r2SCAN+U predicts that rhombohedral AgCu₂NiCl₆ in #148 has a calculated VBM-to-CBM gap of the insulating spin channel of 2.14 eV.
r²SCAN predicts that trigonal RbCaRu₂O₈ in #164 has a calculated VBM-to-CBM gap of the insulating spin channel of 3.04 eV.
r2SCAN+U predicts that monoclinic Ce₃Th₃O₁₁ in #6 has a calculated VBM-to-CBM gap of the insulating spin channel of 3.54 eV.
r²SCAN predicts that trigonal Cs₃K₂YF₉ in #164 has a calculated VBM-to-CBM gap of the insulating spin channel of 7.46 eV.
r²SCAN gives monoclinic Ra₂CaPaO₆ in #12 a calculated VBM-to-CBM gap of the insulating spin channel of 4.07 eV.
r2SCAN+U gives monoclinic Cs₂PuV₃F₁₂ in #12 a calculated VBM-to-CBM gap of the insulating spin channel of 7.61 eV.
r²SCAN gives rhombohedral Ag₆NbF₁₂ in #148 a calculated VBM-to-CBM gap of the insulating spin channel of 1.84 eV.
r2SCAN+U gives Ag6Mn3Cl14 in P3 a calculated VBM-to-CBM gap of the insulating spin channel of 3.28 eV.